r2SCAN gives NaRhSi (P4/nmm) a maximum phonon frequency ω<sub>max</sub> at the Gamma point (no NAC) of 350 cm-1.